Simulation summary

| Compound | System | Theory | Specific surface energy [J m⁻²] |
|---|---|---|---|
| langasite-type Ca$_{3}$Al$_{3}$NbSi$_{2}$O$_{14}$ | (21-31) slab | r2SCAN meta-GGA | 1.37 |